Within HSE06+SOC, electrons in wurtzite-stannite Cu2HgGeS4 [Pmn21] is found to have a Seebeck coefficient at 600 K (doping 1e+18 per cm³) of -350 μV/K, a Seebeck coefficient at 600 K (doping 1e+19 per cm³) of -168 μV/K and a Seebeck coefficient at 600 K (doping 1e+20 per cm³) of -55 μV/K. Within r2SCAN+SOC, electrons in BaBiO(BO3) [Pnma] is found to have a Seebeck coefficient at 600 K (doping 1e+18 per cm³) of -713 μV/K, a Seebeck coefficient at 600 K (doping 1e+19 per cm³) of -515 μV/K, a Seebeck coefficient at 600 K (doping 1e+20 per cm³) of -322 μV/K and a Seebeck coefficient at 600 K (doping 1e+21 per cm³) of -153 μV/K.